According to r2SCAN, an upper bound, SnTi₁₆Pb₁₄BaO₄₈ (space group P4mm, tetragonal) has an E_nonpolar − E_polar of 34.1 meV per atom and a polarisation reversal barrier of 34.1 meV per atom.